First-principles data

[r²SCAN] ordered Ga0.75Al0.25Sb (P-4m2): minimum optical phonon frequency ω_min at the Γ point (imaginary modes negative) = 53.03 cm⁻¹, mean κ_lat (T = 300 K) = 36.83 W/(m·K), lattice contribution to the thermal conductivity normal to the c axis at room temperature = 37.31 W/(m·K), isotropic average of the lattice thermal conductivity tensor at room temperature in the absence of isotopic disorder = 37.59 W/(m·K)
[GGA-PBEsol] Cd2PAt (I-42d): minimum optical phonon frequency ω_min at the Γ point (imaginary modes negative) = 28.28 cm⁻¹
[SevenNet-0 (machine-learned potential)] LiAuMoO4 (I-4): minimum optical phonon frequency ω_min at the Γ point (imaginary modes negative) = -79.99 cm⁻¹
[GFN1-xTB (tight binding)] In3Ga3AsN5 (Pm): minimum optical phonon frequency ω_min at the Γ point (imaginary modes negative) = 12.70 cm⁻¹
[optB88-vdW] RuRhZnSn (F-43m): minimum optical phonon frequency ω_min at the Γ point (imaginary modes negative) = 142.7 cm⁻¹
[LDA] TiV4W (F-43m), +2% biaxial strain in the (001) plane: minimum optical phonon frequency ω_min at the Γ point (imaginary modes negative) = 154.0 cm⁻¹
[r²SCAN+D4] Sr3BPO3 (P63/mmc): minimum optical phonon frequency ω_min at the Γ point (imaginary modes negative) = 63.04 cm⁻¹, mean electronic dielectric constant ε_∞ = 4.386, direction-averaged n(0) = 2.094, Δn (n_e − n_o) = -0.086
[MACE-MPA-0 (machine-learned potential)] MgSbS (Pmn21): minimum optical phonon frequency ω_min at the Γ point (imaginary modes negative) = 34.49 cm⁻¹
[r²SCAN] MgCu2HfTe4 (I-42m): minimum optical phonon frequency ω_min at the Γ point (imaginary modes negative) = 45.88 cm⁻¹
[GGA-PBEsol] IrRh2Al4 (Cmmm): minimum optical phonon frequency ω_min at the Γ point (imaginary modes negative) = 116.2 cm⁻¹, EPC constant λ = 0.343, electron mean free path λ (300 K) = 13.21 nm
[GGA-PBEsol] SrLaAgIn (F-43m): minimum optical phonon frequency ω_min at the Γ point (imaginary modes negative) = 56.70 cm⁻¹, EPC constant λ = 0.583, electron mean free path λ (300 K) = 3.575 nm
[GGA-PBEsol] In3Al2AsSb4 (R3m): minimum optical phonon frequency ω_min at the Γ point (imaginary modes negative) = 26.80 cm⁻¹
[GGA-PBEsol] LaAu2Zn2 (I4/mmm), +1% [001] uniaxial strain: minimum optical phonon frequency ω_min at the Γ point (imaginary modes negative) = 58.24 cm⁻¹
[MACE-MPA-0 (machine-learned potential)] Ti3Co2Au3 (P-62m): minimum optical phonon frequency ω_min at the Γ point (imaginary modes negative) = 72.46 cm⁻¹
[GGA-PBEsol] HfV2Rh9 (P-3m1), under biaxial strain of +1.6% in the (0001) plane, other dimensions fixed: minimum optical phonon frequency ω_min at the Γ point (imaginary modes negative) = 81.41 cm⁻¹
[HSE] MgScPt (Cmcm), -4.5% biaxial strain in the (001) plane, other dimensions held: minimum optical phonon frequency ω_min at the Γ point (imaginary modes negative) = 73.05 cm⁻¹
[PET-OMAD-S (machine-learned potential)] Mo4Ru3Al (P4/mmm): minimum optical phonon frequency ω_min at the Γ point (imaginary modes negative) = 72.29 cm⁻¹
[WC] NiIn2 (Fm-3m): minimum optical phonon frequency ω_min at the Γ point (imaginary modes negative) = 145.0 cm⁻¹
[GGA-PBEsol] AgZn4Al2 (C2/m): minimum optical phonon frequency ω_min at the Γ point (imaginary modes negative) = -38.81 cm⁻¹
[SevenNet-0 (machine-learned potential)] Au3Cu2 (Immm) (remark: doubtful: it relaxed to a cell whose proportions differ from the given one's by over 8%): minimum optical phonon frequency ω_min at the Γ point (imaginary modes negative) = 46.34 cm⁻¹
[HSE] Sc2IrCu (Fm-3m), +2.4% biaxial strain in the (110) plane, other dimensions held: minimum optical phonon frequency ω_min at the Γ point (imaginary modes negative) = 86.40 cm⁻¹
[GGA-PBEsol] Ca3FeCu2O6 (C2/m): minimum optical phonon frequency ω_min at the Γ point (imaginary modes negative) = 104.4 cm⁻¹
[r²SCAN] Ti2In (Cmcm), -0.75% biaxial strain parallel to (001): minimum optical phonon frequency ω_min at the Γ point (imaginary modes negative) = 25.58 cm⁻¹
[PET-MAD-S 1.6 (machine-learned potential)] NbMo2RuN4 (P3m1): minimum optical phonon frequency ω_min at the Γ point (imaginary modes negative) = 114.7 cm⁻¹
[r²SCAN] RbKPtH2 (R3m): minimum optical phonon frequency ω_min at the Γ point (imaginary modes negative) = 73.92 cm⁻¹, mean electronic dielectric constant ε_∞ = 3.146, direction-averaged n(0) = 1.774, Δn (n_e − n_o) = -0.092
[rev-vdW-DF2] r-BN (R3m), -2% uniaxial strain along [11-20]: minimum optical phonon frequency ω_min at the Γ point (imaginary modes negative) = 735.6 cm⁻¹
[PET-OMat-S (machine-learned potential)] Ta8V3CrIr4 (Pm-3m): minimum optical phonon frequency ω_min at the Γ point (imaginary modes negative) = 102.6 cm⁻¹
[GGA-PBEsol] Zr6ZnSn (Pm-3): minimum optical phonon frequency ω_min at the Γ point (imaginary modes negative) = 106.5 cm⁻¹, EPC constant λ = 0.666, electron mean free path λ (300 K) = 2.477 nm
[LDA] ordered Sc0.5In0.5N (R-3m): minimum optical phonon frequency ω_min at the Γ point (imaginary modes negative) = 105.4 cm⁻¹
[HSE] BaMoAsO6 (P312): minimum optical phonon frequency ω_min at the Γ point (imaginary modes negative) = 86.12 cm⁻¹
[PET-MAD-S 1.6 (machine-learned potential)] Ca2Au2Ag3 (C2/m): minimum optical phonon frequency ω_min at the Γ point (imaginary modes negative) = 53.62 cm⁻¹
[GGA-PBEsol] TiIr2 (Cmmm): minimum optical phonon frequency ω_min at the Γ point (imaginary modes negative) = 92.85 cm⁻¹